DFT results

compound & space group & functional & result \\
\hline
La$_5$Zn$_4$Ga & #123 & r2SCAN & C$_{11}$ 72.5 GPa; C$_{12}$ 37.9 GPa; C$_{13}$ 38.2 GPa; C$_{33}$ 73.6 GPa; C$_{44}$ 34.0 GPa; C$_{66}$ 37.2 GPa \\
AgGe$_2$BO$_6$ & #15 & r2SCAN & C$_{44}$ 40.8 GPa; C$_{55}$ 44.3 GPa; C$_{66}$ 49.2 GPa; C$_{15}$ 6.4 GPa; C$_{25}$ -22.9 GPa; C$_{35}$ -19.5 GPa \\
SrLaAgSe$_3$ & #11 & r²SCAN+rVV10 & C$_{11}$ 54.3 GPa; C$_{12}$ 30.7 GPa; C$_{13}$ 25.6 GPa; C$_{22}$ 102 GPa; C$_{23}$ 31.7 GPa; C$_{33}$ 63.5 GPa \\
C$_8$H$_5$FeNO$_2$S & #11 & r²SCAN+rVV10 & C$_{46}$ -0.8 GPa \\
La$_3$Ni$_2$Ga$_2$ & #57 & r2SCAN & C$_{44}$ 34.7 GPa; C$_{55}$ 23.8 GPa; C$_{66}$ 29.0 GPa \\
SrMo$_6$Se$_4$S$_4$ & #1 & r2SCAN & C$_{11}$ 125 GPa; C$_{12}$ 38.6 GPa; C$_{13}$ 32.2 GPa; C$_{22}$ 111 GPa; C$_{23}$ 41.6 GPa; C$_{33}$ 126 GPa \\
orthorhombic dinickel silicide & - & r2SCAN & C$_{44}$ 62.8 GPa; C$_{55}$ 59.0 GPa; C$_{66}$ 79.6 GPa \\
Tutton's salt Cs$_2$Ni(SO$_4$)$_2$·6H$_2$O & - & r²SCAN+U & C$_{46}$ 0.1 GPa \\